r²SCAN with dielectric-dependent hybrid r²SCAN band edges run on SiO2/Si(111) interface, abrupt model (remark: the glass was annealed by switching bonds; doubtful; this method missed its lab check) finished: E_c(SiO2) − E_v(Si) = 4.37 eV